Calculations on InPt$_{6}$Sb (P4/mmm, No. 123) with DFT-r2SCAN yield a hull distance of 34 meV/atom, a cohesion energy of 5.21 eV per atom, a DOS at the Fermi level of 0.35 per eV per atom, a bare Sommerfeld coefficient of 6.56 mJ/(mol K²), a density ρ of 17.85 g cm⁻³ and a formation enthalpy with spin-orbit coupling of -0.290 eV per atom.
Calculations on YHfSb (P4/nmm) with r2SCAN+rVV10 yield a hull distance of 65 meV/atom, a cohesion energy of 5.48 eV per atom, a DOS at the Fermi level of 0.78 per eV per atom, a bare Sommerfeld coefficient of 5.52 mJ/(mol K²), a density ρ of 8.71 g cm⁻³ and a formation enthalpy with spin-orbit coupling of -0.870 eV per atom.